DFT results

Task: estimate the vdW-DF2 result for RaSr2Se3 (space group P-3m1) (+1% biaxial strain in the (11-20) plane).
Answer: theoretical E_g (direct) 2.291 eV

Task: estimate the WC result for Cd2HgZnTe4 (space group Cm) (sheared by +4.5% between the [001] and [010] axes).
Answer: theoretical E_g (direct) 0.291 eV

Q: What does HSE06@PBE give for ZnGaAlS4 (space group I-4)?
A: The theoretical E_g (direct) is 4.015 eV.

Task: estimate the vdW-DF3-opt1 result for BiInSe3 (space group R3m).
Answer: theoretical E_g (direct) 0.871 eV

Q: What does HSE12 give for BaHOBr (space group P63mc) (on the lattice of SrHOBr)?
A: The theoretical E_g (direct) is 6.730 eV.

Task: estimate the HISS result for a 2D form of VSe2H (bilayer, one layer rotated by 180°, Se directly above Se).
Answer: theoretical E_g (direct) 2.783 eV

Q: What does HSE06+D3 give for C4H6O2 (space group P2_1/c)?
A: The theoretical E_g (direct) is 6.889 eV and the reciprocal of the direction-averaged inverse hole effective mass is 4.793 m0.

Task: estimate the HSE06 hybrid DFT result for Na2TlPSe4 (space group I-42m).
Answer: theoretical E_g (direct) 2.868 eV

Q: What does DD-RSH-CAM give for BaTe (space group Pm-3m) (-0.5% biaxial strain in the (001) plane)?
A: The theoretical E_g (direct) is 1.724 eV.

Q: What does HSE06 hybrid DFT give for La4Lu2O9 (space group P-3m1)?
A: The theoretical E_g (direct) is 5.464 eV.

Q: What does HSE06 hybrid DFT give for chalcopyrite CuGaTe2 (space group I-42d) (uniaxial strain ε = +0.75% along [001])?
A: The theoretical E_g (direct) is 1.322 eV, the energy relative to the unstrained structure is 0.236 meV atom⁻¹ and the uniaxial stress σ (positive in tension) is 0.362 GPa.
In the lab, unstrained CuGaTe2 (chalcopyrite, I-42d) shows a band gap of 1.24 eV.

Q: What does DFT (PBEsol) give for AlPS4 (space group I-4) ((001) plane strained biaxially by +1.5%)?
A: The theoretical E_g (direct) is 2.412 eV.

Task: estimate the DD-PBE0 result for GaIn3AlN5 (space group Imm2).
Answer: theoretical E_g (direct) 1.309 eV

Task: estimate the TPSSh result for Sr3Mg2Ag2As4 (space group P-3m1).
Answer: theoretical E_g (direct) 0.666 eV

Task: estimate the r2SCAN meta-GGA result for LaNa3Se3 (space group R-3).
Answer: theoretical E_g (direct) 3.217 eV

Q: What does HSE06@PBE give for NaBCl4 (space group Cmcm)?
A: The theoretical E_g (direct) is 7.282 eV.

Task: estimate the HSE06 hybrid DFT result for AgBC4N4 (space group P-43m) (+0.8% biaxial strain in the (001) plane).
Answer: theoretical E_g (direct) 6.142 eV, median energy of optical transitions 10.51 eV, energy relative to the unstrained structure 0.126 meV atom⁻¹ and mean in-plane stress (negative in compression) 0.102 GPa

Q: What does DFT (PBEsol) give for PbSbO2F (space group P2_1/m)?
A: The theoretical E_g (direct) is 2.632 eV.

Q: What does HSE06 hybrid DFT give for LaAlTiO5 (space group C2/c) (at the lattice parameters of LaAlSiO5)?
A: The theoretical E_g (direct) is 5.336 eV and the median energy of optical transitions is 10.41 eV.

Task: estimate the HSEsol result for full-Heusler TiFe2Sn.
Answer: theoretical E_g (direct) 1.520 eV

Q: What does HISS give for ordered Zr0.25Ti0.75S2 (space group R-3m)?
A: The theoretical E_g (direct) is 0.769 eV.

Q: What does mTASK give for thorianite (ThO2)?
A: The theoretical E_g (direct) is 6.155 eV.
When it is measured, the band gap is 5.75 eV.

Q: What does PBE0 give for stannite Cu2HgGeS4?
A: The theoretical E_g (direct) is 1.766 eV.
When Cu2HgGeS4 (high-temperature orthorhombic, Pmn21) is measured, the band gap is 1.6 eV.

Task: estimate the DFT-LDA result for rock-salt CsF (space group Fm-3m).
Answer: theoretical E_g (direct) 5.392 eV

Task: estimate the HSE06 hybrid DFT result for LiTaRuSi (space group F-43m).
Answer: theoretical E_g (direct) 2.288 eV and reciprocal of the direction-averaged inverse hole effective mass 0.543 m0

Task: estimate the HSE06 hybrid DFT result for LiCd2GaS4 (space group I-42m) (+3% biaxial strain in the (001) plane).
Answer: theoretical E_g (direct) 2.990 eV, energy relative to the unstrained structure 5.865 meV atom⁻¹ and mean in-plane stress (negative in compression) 1.343 GPa

Task: estimate the DFT (PBEsol) result for InAlMo2O8 (space group P-3m1) ((0001) plane strained biaxially by -0.5%).
Answer: theoretical E_g (direct) 3.253 eV

Q: What does HSE06 hybrid DFT give for In8AlGaAs10 (space group Cm) (uniaxial strain ε = +2% along [010])?
A: The theoretical E_g (direct) is 0.552 eV.

Q: What does HSE06+D3 give for a 2D form of NbS2H (bilayer, 180° twist, S on top of Nb)?
A: The theoretical E_g (direct) is 3.027 eV and the bilayer E_bind per unit area is 0.310 J/m^2.

Task: estimate the HSE06 hybrid DFT result for the (100) facet of Nb2IrSi2 (space group P4/mbm) (film thickness 12.2 Å) (remark: doubtful).
Answer: theoretical E_g (direct) 0.391 eV

Q: What does r2SCAN meta-GGA give for CsScO2 (space group R-3m)?
A: The theoretical E_g (direct) is 3.102 eV.

Task: estimate the HSEsol+SOC result for C8H8I4 (space group P2_1/c).
Answer: theoretical E_g (direct) 3.533 eV and reciprocal of the direction-averaged inverse hole effective mass 1.424 m0